{"formula": "tetragonal Pb2NbSnO6", "sg": "I4/m", "xc": "WC", "unit cell volume (Z = 2) [Å³]": 279.9}
{"formula": "tetragonal Mn2Sc2S5", "sg": "P-4m2", "xc": "r2SCAN+rVV10", "unit cell volume [Å³]": 1506, "number of atoms in the cell": 72}
{"formula": "PbMn15O4F24", "sg": "Cm", "xc": "r2SCAN+U", "cell volume (88 atoms) [Å³]": 1092, "volume per atom [Å³]": 12.41}
{"formula": "rhombohedral GeSi7", "sg": "R3m", "xc": "DFT (LDA)", "cell volume V (hexagonal axes) [Å³]": 475.5, "number of atoms in the cell": 24, "volume per atom [Å³]": 19.81}